Computed values

With r²SCAN0, we obtain for CaPtF6 [R-3] a volume of the conventional unit cell (hexagonal axes) of 358.1 Å³ and a number of atoms in the cell of 24. Calculations on LiSr$_{2}$RhH$_{6}$ [Fm$\bar{3}$m] with r²SCAN yield a volume of the conventional unit cell (Z = 4) of 451.2 Å³. With SevenNet-l3i5 (machine-learned potential), we obtain for Mo$_{2}$S$_{3}$ [P2$_{1}$/m] a volume of the conventional unit cell (10 atoms) of 168.0 Å³. With HSE, we obtain for Ca2GeSiN4 [I-4] a volume of the conventional unit cell of 200.8 Å³, a number of atoms in the cell of 16 and a volume per atom of 12.55 Å³. Calculations on ScRu2P2 [I4/mmm] with r²SCAN yield a volume of the conventional unit cell (10 atoms) of 146.8 Å³ and a volume per atom of 14.68 Å³. With GGA-PBE, we obtain for ZnY$_{2}$Se$_{4}$ spinel a volume of the conventional unit cell of 1533 Å³, a number of atoms in the cell of 56 and a volume per atom of 27.37 Å³. With GGA-PBE, we obtain for CaNi$_{3}$B$_{2}$ [P6$_{2}$22] a volume of the conventional unit cell (18 atoms) of 197.5 Å³. Calculations on NiPtCl$_{6}$ [R$\bar{3}$] with HSE yield a volume of the conventional unit cell (hexagonal axes, Z = 3) of 503.5 Å³. Calculations on LaCo$_{3}$B$_{2}$ [Cmcm] with r²SCAN yield a volume of the conventional unit cell of 308.9 Å³ and a number of atoms in the cell of 24. With rev-vdW-DF2, we obtain for CdZnAs$_{2}$S$_{6}$ [C2] a volume of the conventional unit cell of 444.5 Å³ and a number of formula units Z of 2. Calculations on TiCu [P-6m2] with GGA-PBE yield a volume of the conventional unit cell (Z = 1) of 28.86 Å³ and a volume per atom of 14.43 Å³. Calculations on SiGe5N8 [Cc] with PET-MAD-S 1.6 (machine-learned potential) yield a volume of the conventional unit cell (56 atoms) of 670.8 Å³ and a volume per atom of 11.98 Å³. With PET-OMAD-S (machine-learned potential), we obtain for diamond-cubic Ge [Fd-3m] a volume of the conventional unit cell (8 atoms) of 182.4 Å³. Calculations on SrSnTi$_{2}$O$_{6}$ [R3] with MACE-MPA-0 (machine-learned potential) (remark: doubtful: it relaxed to a cell whose proportions differ from the given one's by over 8%) yield a volume of the conventional unit cell (hexagonal axes) of 469.5 Å³ and a number of atoms in the cell of 30. With PET-OMAD-S (machine-learned potential), we obtain for InB2N2P [Imm2] a volume of the conventional unit cell (12 atoms) of 196.4 Å³ and a volume per atom of 16.37 Å³. Calculations on In$_{3}$B$_{4}$ [C2/m] with r²SCAN yield a volume of the conventional unit cell (Z = 18) of 2065 Å³. Calculations on In$_{3}$As$_{2}$N [Cmc2$_{1}$] with r²SCAN yield a volume of the conventional unit cell of 558.2 Å³ and a number of formula units Z of 4. Calculations on CsLiAlF$_{5}$ [Imma] with r²SCAN+rVV10 yield a volume of the conventional unit cell (32 atoms) of 454.7 Å³. Calculations on Ba$_{2}$Ge$_{2}$Bi [P2$_{1}$/m] with r²SCAN yield a volume of the conventional unit cell of 757.0 Å³, a number of formula units Z of 4 and a volume per atom of 37.85 Å³. Calculations on Li$_{5}$Hg$_{3}$ [P6$_{3}$/mcm] with r²SCAN+rVV10 yield a volume of the conventional unit cell (Z = 2) of 295.2 Å³ and a volume per atom of 18.45 Å³. Calculations on TlBiTe$_{2}$ [R$\bar{3}$m] with PET-OMat-S (machine-learned potential) yield a volume of the conventional unit cell (hexagonal axes) of 439.5 Å³ and a number of formula units Z of 3. Calculations on ZnS [P6$_{3}$/mmc] with GGA-PBEsol yield a volume of the conventional unit cell of 64.12 Å³ and a number of formula units Z of 2. With BEEF-vdW, we obtain for RuIr$_{3}$ [P$\bar{6}$m2] a volume of the conventional unit cell (Z = 1) of 57.97 Å³ and a volume per atom of 14.49 Å³. Calculations on Hf$_{2}$ZrN [C2] with GGA-PBEsol yield a volume of the conventional unit cell (16 atoms) of 275.9 Å³.